According to r2SCAN+U, Fe$_2$Ta$_2$O$_7$ (No. 12) has a net moment per formula unit of 0.00 μB. At the r²SCAN level, Fe11CoB24 (Cmc21) shows a net moment per formula unit of 0.00 μB. At the PBE level, MoWO5 (Pmma) (remark: another spin order may be lower) shows a net moment per formula unit of 1.17 μB. According to PBE, Sc5B6C6 (P-31m) has a net moment per formula unit of 0.00 μB. According to r2SCANh, Sc7In24AlS48 (R3) has a net moment per formula unit of 0.00 μB. According to PBEsol+SOC, PuIn (P4/mmm) (remark: other calculations of this phase find no net moment) has a net moment per formula unit of 5.20 μB. According to LDA, Fe3Ni5 (Pmm2) (remark: another spin order may be lower) has a net moment per formula unit of 10.80 μB. At the PBEsol level, Np$_2$S$_5$ (No. 137) (remark: doubtful: the k-mesh, or the interpolation on it, may be too coarse; another spin order may be lower) shows a net moment per formula unit of 6.00 μB. According to PBEsol, Ru$_2$CoCu (No. 25) (remark: another spin order may be lower) has a net moment per formula unit of 1.60 μB. At the r2SCAN+rVV10 level, SrMnGaP (P4/nmm) shows a net moment per formula unit of 0.00 μB. At the r²SCAN level, K2PdO2 (Immm) shows a net moment per formula unit of 0.00 μB. According to HSE06, AlThSbO6 (P312) has a net moment per formula unit of 0.00 μB. According to PBE, TiV$_2$TaO$_8$ (No. 6) (remark: another spin order may be lower) has a net moment per formula unit of 3.0 μB. According to LDA, zinc-blende CrSb (No. 216) (remark: another spin order may be lower) has a net moment per formula unit of 3.0 μB. According to r2SCAN+rVV10, defect chalcopyrite CdGa$_2$Te$_4$ has a net moment per formula unit of 0.00 μB. At the r2SCAN0 level, perovskite RbMnF$_3$ (remark: in its own antiferromagnetic order) shows a net moment per formula unit of 0.00 μB. According to r2SCAN+U, BaGeTeO6 (P312) has a net moment per formula unit of 0.00 μB. According to r2SCAN+U, LiFePdF$_6$ (No. 149) has a net moment per formula unit of 0.00 μB. At the r²SCAN level, Ir$_{16}$Si$_{15}$Sb (No. 8) shows a net moment per formula unit of 0.00 μB. At the HSE06 level, GeMo$_2$O$_8$ (No. 13) shows a net moment per formula unit of 0.00 μB. At the r²SCAN level, Pr2S2Te (I4/mmm) (remark: another spin order may be lower) shows a net moment per formula unit of 4.0 μB. According to PBE, NiAs-type CrTe (P63/mmc) has a net moment per formula unit of 3.76 μB. According to r²SCAN, CrMn2GeC (I4/mcm) has a net moment per formula unit of 0.00 μB. According to WC, TiCu2Al (P4/mmm) (remark: another spin order may be lower) has a net moment per formula unit of 0.71 μB. According to r2SCAN+rVV10, Sr$_2$AuO$_2$Br (No. 166) has a net moment per formula unit of 0.00 μB. According to r2SCAN+rVV10, ZrPS (No. 129) has a net moment per formula unit of 0.00 μB. According to r²SCAN, NaLi$_2$(BF$_4$)$_3$ (No. 63) has a net moment per formula unit of 0.00 μB. According to r²SCAN, Pd2InO4 (I41/a) has a net moment per formula unit of 0.00 μB. At the r2SCAN+rVV10 level, FrRa2SbBr2 (P63/mmc) shows a net moment per formula unit of 0.00 μB. According to PBEsol, Ni$_6$CuAu (No. 10) (remark: another spin order may be lower) has a net moment per formula unit of 3.10 μB. At the r²SCAN level, W$_4$Si$_8$N$_{16}$F (No. 194) shows a net moment per formula unit of 0.00 μB. According to r²SCAN, Heusler MnNi2Ge (Fm-3m) has a net moment per formula unit of 4.36 μB.